Simulation summary

Formula, Space group, System, Method, Remark, Result
rhombohedral F₆FeLi, #148, -, hybrid DFT (HSE06), doubtful, hole mass (harmonic mean over directions) 8.874 m_e
cubic strontium indate (SrIn₂O₄), #227, "substitutional N on the O site, 1 in 16", DFT (PBEsol), -, substitution energy 5.03 eV
tetragonal C₄OZr₈, #115, -, DFT (r2SCAN), -, energy of formation -1.07 eV per atom
a-O₆₆.₆₇Ge₃₃.₃₃, -, "electrons trapped by the film itself, mean over sites", hybrid DFT (HSE06), this method missed its lab check; a learned potential made the glass, vertical level above valence band (charge -1 to 0) 2.89 eV; vertical level below conduction band (charge -1 to 0) 2.34 eV; vertical level above valence band (charge -2 to -1) 2.49 eV; vertical level below conduction band (charge -2 to -1) 2.73 eV
orthorhombic molybdenum borocarbide (Mo₂BC), #63, "substitutional Si on the C site, 1 in 8", DFT (PBEsol), -, density of states within about 0.4 eV of the Fermi level 0.393 states/eV per atom
tetragonal AgScSe₂, #113, -, PET-OMAD-S (machine-learned potential), -, volume 20.9 Å³ per atom
tetragonal F₆FeNiZn, #102, -, r2SCAN+U and HSE06, signs depend on the cell's orientation, piezoelectric stress coefficient (e15) 0.00 C/m²; piezoelectric stress coefficient (e31) -0.01 C/m²; piezoelectric stress coefficient (e33) 0.00 C/m²
triclinic AgCu₇Pd₄, #2, -, DFT (r2SCAN), -, mean Bader charge (Pd) -0.28 e; mean Bader charge (Cu) 0.17 e; mean Bader charge (Ag) -0.02 e
monoclinic ZrO₂(11-1) with a cubic ScNi₂(100) overlayer, -, -, r2SCAN+rVV10, -, shortest distance across 1.86 Å; interface dipole 0.58 eV
Sr2PdAlGa2, P-6m2, -, vdW-DF3-opt1, -, volume 24.6 Å³ per atom
Sr3VO6, Cmc21, -, DFT (r2SCAN), -, density 4.08 g/cm³; energy above competing phases 79 meV/atom; cohesive energy 5.58 eV/atom
tetragonal AgAsIn₂Se₂, #119, -, HSE06+SOC, -, hole mass in the heaviest direction 0.82 m_e; hole density of states mass 0.44 m_e; effective density of valence states at 300 K 7.4e+18 per cm³
MgBeSe2, Pmn21, -, r2SCAN+rVV10, -, density 4.22 g/cm³; energy above competing phases 42 meV/atom; cohesive energy 3.94 eV/atom
orthorhombic CoNdSi₂, #63, -, DFT (r2SCAN), -, plasma energy 4.4 eV; root mean square Fermi speed 0.53 ×10⁶ m/s; coupling weighted logarithmic mean phonon energy 16 meV; coupling weighted root mean square phonon energy 21 meV; lambda times mean square phonon energy 270 meV²; phonon energy below which half of lambda lies 14 meV
Pt8GaAl2, Immm, -, DFT (r2SCAN), -, interband ε2 (3 eV) 13; interband ε2 (5 eV) 6.3
monoclinic GaLa₂Ru₂Sn, #8, 119Sn Mössbauer spectrum, DFT (r2SCAN), -, isomer shift against CaSnO3 or SnO2 (Sn) 1.82 mm/s; quadrupole splitting (Sn) -1.53 mm/s; field gradient Vzz (Sn) 16.3 ×10²¹ V/m²; field gradient's asymmetry (Sn) 0.91